First-principles data

We ran r²SCAN+U+rVV10 on Cs3Cr2I9 [R-3c] and found that its magnitude of the Cr quadrupole coupling constant is 0.018 MHz and its position of the highest-frequency peak in the chromium NQR spectrum is 0.009 MHz.
We ran r²SCAN+rVV10 on NbSeS [P-3m1] and found that its zz component of the Nb electric-field-gradient tensor in its principal axis system is -7.15 ×10²¹ V/m², its EFG asymmetry (Nb) is 0.00, its magnitude of the Nb quadrupole coupling constant is 55.3 MHz, its position of the highest-frequency peak in the niobium NQR spectrum is 9.22 MHz, its zz component of the Se electric-field-gradient tensor in its principal axis system is -8.11 ×10²¹ V/m² and its EFG asymmetry (Se) is 0.00.
We ran r2SCAN on Al2PbO4 [Ama2] and found that its O 2p electron count per atom (filled states) is 5.2 and its DOS-weighted average of E − E_VBM over occupied O 2p states is -2.18 eV.
We ran r2SCAN on ZnMgS2 [P3m1] and found that its E above hull is 32 meV per atom, its cohesive energy (E_coh) is 3.57 eV/atom and its calculated density is 3.02 g/cc.
When C4H16Cl6N2Pt [Immm] (-2.4% [100] uniaxial strain) is calculated with r²SCAN+D3(BJ), the cell volume per atom is 13 Å3/atom.
We ran r²SCAN+rVV10 on NaLaCdCl6 [P-31c] and found that its zz component of the Na electric-field-gradient tensor in its principal axis system is 0.089 ×10²¹ V/m², its EFG asymmetry (Na) is 0.00, its magnitude of the Na quadrupole coupling constant is 0.224 MHz, its position of the highest-frequency peak in the sodium NQR spectrum is 0.112 MHz, its zz component of the La electric-field-gradient tensor in its principal axis system is 4.90 ×10²¹ V/m² and its EFG asymmetry (La) is 0.00.
We ran PBEsol on GaMg2Ba2 [C2/c] and found that its softest optical mode frequency at q = 0 (negative if unstable) is 50.42 cm⁻¹.
When SnTiAg2O6 [P-1] is calculated with r²SCAN+rVV10, the calculated density is 6.44 g/cc, the energy above the convex hull of competing phases is 30 meV per atom, the cohesive energy (E_coh) is 4.83 eV/atom and the DOS(E_F) is 0.19 per eV per atom.
We ran r2SCAN on CuRb4F7 [C2/m] and found that its theoretical direct band gap is 0.58 eV.
We ran r2SCAN on MgGa2SiN4 [Pmn21] and found that its r2SCAN high-frequency relative permittivity is 4.68.
We ran a dielectric-dependent hybrid + SOC on the β-(AlxGa1−x)2O3 (x = 0.125)/β-(InxGa1−x)2O3 (x = 0.125) interface, strained to β-Ga2O3 (−201) (remark: this method failed a lab check: barrier for holes) and found that its valence band offset of β-Al0.25Ga1.75O3 with respect to β-In0.25Ga1.75O3 is -0.167 eV.
When AlGaS3 [Pnma] is calculated with HSE06, the theoretical bandgap is 3.8 eV.
When NiCrN2 [I-42d] is calculated with r2SCAN, the unscreened plasma energy of the conduction electrons is 2.78 eV, the minimum unscreened plasma energy over polarizations is 2.71 eV, the energy of the lowest-lying plasmon is 10.41 eV, the absorptance averaged over the solar spectrum in the opaque limit is 50 %, the T_vis of a 10 nm film is 25 % and the width of the hyperbolic region is 0.00 eV.
When Ag2ZnO4 [I41/a] is calculated with r²SCAN + SOC (remark: The undoped crystal's own electrons and holes change the coefficient by 10 μV/K or more up to 10¹⁹ per cm³ at 900 K, and the second set's often at heavier doping and lower temperature too. Those values, of which some even have their sign reversed, hang on the gap, and on giving electrons and holes the same relaxation time. r2SCAN usually makes a gap too narrow. HSE06 gives these bands a gap of 2.18 eV), the Seebeck coefficient along a at zero doping and T = 600 K is 90 μV/K, the Seebeck coefficient along a at zero doping and T = 900 K is 62 μV/K, the intrinsic Seebeck coefficient along the c axis at 600 K is -733 μV/K and the intrinsic Seebeck coefficient along the c axis at 900 K is -526 μV/K.
When Pt3CuZn [C2/c] is calculated with r2SCAN, the DOS(E_F) is 0.42 per eV per atom.
We ran r²SCAN+U on FeCa2AsO6 [P4mm] and found that its shear modulus is 50.8 GPa, its elastic modulus is 131 GPa, its Poisson's ratio (μ) is 0.28, its calculated density is 4.25 g/cc, its K is 81.0 GPa and its universal anisotropy index A^U is 1.8.